DFT results

YI$_3$ homobilayer by r²SCAN+rVV10 => interfacial work of separation 0.173 J m⁻², interlayer sliding stiffness 8.9 GPa/nm, van der Waals gap (nucleus to nucleus) 3.448 Å
Al(111) on top of CrB-structured TaB(111) by r²SCAN+rVV10 => ideal work of separation (W$_{sep}$) 3.18 J m⁻², metal–substrate work of adhesion W$_a$ (not exceeding 2σ_metal) 2.06 J m⁻², contact angle 0 deg, interfacial spacing d 1.88 Å
P42/mnm MoO2(101) on Pbam PbZrO3(011) by r²SCAN+rVV10 (remark: this method failed a lab check: work of separation) => separation work 1.30 J m⁻²
hexagonal TaB$_2$(10$\bar{1}$2) on a tetragonal FeGa$_3$(001) substrate by r²SCAN+rVV10 (remark: this method failed a lab check: work of separation) => separation work 3.28 J m⁻²
cubic TaC(100) on a cubic K$_2$SnCl$_6$(100) substrate by r²SCAN+rVV10 (remark: this method failed a lab check: work of separation) => separation work 0.290 J m⁻²
rhombohedral CdCl$_2$(0001) on a cubic GaAs(111)A substrate, fit 2 by r²SCAN+rVV10 => separation work 0.276 J m⁻², shortest nearest-neighbor distance across the interface 3.11 Å, dipole potential step across the interface -0.0896 eV
Au(001) on top of Al-terminated 211 MAX-structured V$_2$AlC(0001) by r²SCAN+rVV10 (remark: this method failed its lab check) => ideal work of separation (W$_{sep}$) 3.35 J m⁻², metal–substrate work of adhesion W$_a$ (not exceeding 2σ_metal) 2.79 J m⁻², contact angle 0 deg
perovskite YScO$_3$(110) on a rhombohedral MgTiO$_3$(01$\bar{1}$2) substrate by r²SCAN+rVV10 => separation work 2.01 J m⁻², shortest nearest-neighbor distance across the interface 1.80 Å, dipole potential step across the interface -0.99 eV
Fd-3m NdPt2(110) on P-4m2 InGaSb2(100) [zincblende (110)] by r²SCAN+rVV10 (remark: this method failed a lab check: work of separation) => separation work 1.98 J m⁻²